Compound	Symmetry	Case	Functional	Remark	Result	experiment
Cu1 In3 P2 Te2	P-4m2, #115	Va_{P}, at the allowed chemical potentials that minimize its formation energy	r2SCAN+rVV10 with HSE06 band edges	-	E_form at the VBM (q = -1) 2.75 eV; E_form at the VBM (q = -2) 3.90 eV; E_form at the VBM (q = -3) 5.12 eV	-
Ge5 Sn1	Imm2, #44	-	GFN1-xTB (tight binding)	-	lowest zone-centre optic mode frequency (negative when imaginary) 50.93 cm⁻¹	-
barium zirconate (BaZrO3)	R-3c, #167	F_{O}, at the allowed chemical potentials that minimize its formation energy	r2SCAN with HSE06 band edges	further charges may be stable	formation energy (EF = Eg/2) -1.34 eV	-
O1 Sc2	I4_1/amd, #141	-	DFT (r2SCAN)	-	G-modulus 74 GPa; E 185 GPa	-
C11H19N4O4P	P-1	-	r2SCAN+rVV10	-	mean Bader basin volume V_Bader of C 9.2 Å3; mean Bader basin volume V_Bader of H 5.3 Å3; mean Bader basin volume V_Bader of P 2.8 Å3; mean Bader basin volume V_Bader of O 17.7 Å3; mean Bader basin volume V_Bader of N 12.9 Å3	-
Cu2Sn2As2PSb	P1	-	PET-OMat-S (machine-learned potential)	-	formation energy from the elements 0.0 eV per atom	-
Ir4 Sc4 Y5	I4/m, #87	-	DFT (r2SCAN)	-	atomic volume 23 Å3/atom	-
Ni1 P2 Zr3	Pnma, #62	-	DFT (r2SCAN)	-	interband contribution to ε2 at 3 eV 13; interband contribution to ε2 at 5 eV 11	-
KBr (001) covered by Cu (111)	-	-	r2SCAN+rVV10	this method failed a lab check: a work of adhesion's change between two substrates	interfacial work of separation 0.44 J/m²; work of adhesion (capped at twice the metal surface energy) 0.44 J/m²; equilibrium contact angle 140 deg	-
In3 Nb3 Rh2	P-62m, #189	-	DFT (r2SCAN)	-	hyperbolic spectral bandwidth Δ(ħω) 0.00 eV; avg. Im ε_inter for λ from 800 to 2500 nm 52	-
ZnWO4 (010) covered by Au (111)	-	-	r2SCAN+rVV10	-	interfacial distance 2.58 Å	-
Sr2CAs2ClBr	Cm	-1.5% uniaxial strain along [010]	hybrid DFT (HSE06)	-	lowest zone-centre optic mode frequency (negative when imaginary) 36.96 cm⁻¹	-
Cs2PrErSe4	P2/m	-	r2SCAN+rVV10	4f levels left out	energy above the convex hull 10 meV atom⁻¹; crystal density 5.60 g/cm³	-
Cd1 Cs1 Sm1 Te3	Cmcm, #63	-	r2SCAN+rVV10	4f levels left out	energy above the convex hull 0.0 meV atom⁻¹; crystal density 5.71 g/cm³; E_form (SOC) -1.305 eV per atom	density = 5.689 g/cm³ (orthorhombic, X-ray density)
Au2 Te4 Th1 Tl2	C2/m, #12	-	hybrid DFT (HSE06)	-	computed direct gap Eg^dir 0.93 eV; computed energy gap including spin-orbit interaction 0.84 eV; computed minimum direct band gap with spin-orbit coupling 0.84 eV	-
rock-salt lanthanum arsenide	-	-	r2SCAN+rVV10	-	formation energy from the elements -1.8 eV per atom	formation enthalpy = -73 kcal/mol, or -1.58 eV/atom (NaCl structure)
Au1 O4 Sb1	C2/c, #15	-	r2SCAN shifted to the HSE06 gap	-	refractive index for 589 nm light polarised parallel to the b-axis 2.03; principal refractive index at 589 nm (axis inclined 24° to c) 2.06; refractive index at 589 nm in a direction 28° from the a axis 2.22	-
tetragonal calcium titanate	-	CB electrons	r2SCAN + spin-orbit coupling	-	Seebeck coefficient (1e+18 cm⁻³ doping, 300 K) -666 μV/K; Seebeck coefficient (1e+19 cm⁻³ doping, 300 K) -468 μV/K; Seebeck coefficient (1e+20 cm⁻³ doping, 300 K) -270 μV/K; Seebeck coefficient (1e+21 cm⁻³ doping, 300 K) -87 μV/K	-
stibnite antimony trisulfide	-	p-type transport	PBEsol on HSE06 bands + spin-orbit coupling	-	transport effective mass along the a axis at 300 K 1.3 m_0; conductivity effective mass along b at 300 K 0.52 m_0; transport effective mass in the c direction at 300 K 0.80 m_0	-
Ca2 Ge1 N4 Si1	I-4, #82	C_{N}, host decomposition products as atomic reservoirs	r2SCAN with HSE06 band edges	-	E_form at the VBM (q = +3) 1.05 eV; E_form at the VBM (q = +2) 1.92 eV; E_form at the VBM (q = 0) 3.89 eV; E_form at the VBM (q = -1) 5.79 eV	-
Hf2PdAu	Fm-3m	-	TM	-	atomic volume 18 Å3/atom	-
Cu2 In1 Sc2	P4/mbm, #127	(100) surface plane, 10.7 Å thick layer	DFT (PBEsol)	-	electron work function 3.6 eV	-
Mg3 Ni1 Rh2 Zn3	P-62m, #189	-	DFT (r2SCAN)	-	ħω_p 5.21 eV; rms band velocity at the Fermi level 6.54 ×10⁵ m/s; interconnect figure of merit ρλ 13.1 ×10⁻¹⁶ Ω m²; lowest free-carrier plasma energy 4.25 eV; largest intraband plasma frequency 5.63 eV; resistivity scaling figure of merit ρλ for the best axis 11.5 ×10⁻¹⁶ Ω m²	-
Cu2 Ga1 In3 Te8	F222, #22	-	DFT (PBEsol)	-	DOS within ~0.4 eV of EF 0.561 states/eV per atom; enthalpy of mixing ΔH_mix from the P-42m end members CuGa2Te4 and CuIn2Te4 3.870 meV atom⁻¹	-
Ga3Se	R-3m	(10-17) surface	r2SCAN+rVV10	-	surface energy 0.5 J/m²	-
Cs6 Se5 Te1	P31m, #157	-	LDA+SOC	-	computed Eg 0.7 eV	-
gadolinium oxyorthosilicate (Gd2SiO5)	C2/c, #15	at a temperature of 600 K	DFT (r2SCAN)	-	phononic part of the thermal conductivity 1.7 W m⁻¹ K⁻¹; isotopically pure κph 1.7 W m⁻¹ K⁻¹; lattice thermal conductivity at a crystallite size of 100 nm 1.5 W m⁻¹ K⁻¹; thermal diffusivity of the lattice 0.64 mm²/s; isochoric volumetric heat capacity 2.70 MJ/(m³ K); specific-heat-weighted anharmonic phonon linewidth in percent of frequency 4.3	-
Cu1 S7 Si1 Y3	P6_3, #173	-	DFT (r2SCAN)	-	frequency of the strongest IR mode 261 cm⁻¹; infrared intensity IIR of the strongest IR-active phonon 1557 km/mol; total integrated IR intensity 5640 km/mol; highest longitudinal-optic (LO) polar mode frequency 573 cm⁻¹	-
Ga1 Sc1 Zr1	I4mm, #107	-	AM05	-	computed Eg 0.0 eV	-
Ca4 In1 Si1	C2/c, #15	-	DFT (r2SCAN)	-	interband contribution to ε2 at 3 eV 6.1; interband contribution to ε2 at 5 eV 4.4	-
Li1 Mo1 S2	P-1, #2	-	DFT (r2SCAN)	-	minimum Mo–S interatomic distance 2.35 Å; minimum Li–S interatomic distance 2.52 Å	-
Al2SSe2	Imm2	-	DFT (PBEsol)	-	εs 9	-